Computed values

BiLiF6 [R-3]
functional: r2SCAN
calculated E_g: 3.7 eV

HAsO3 [P2_1/c]
functional: HSE06
calculated E_g: 6.0 eV

Sc2CoAl4Ge2 [I4/mmm], -3.6% biaxial strain in the (100) plane
functional: HSE06
calculated E_g: 0.0 eV

CsPSeS2 [Immm]
functional: HSE06
calculated E_g: 2.5 eV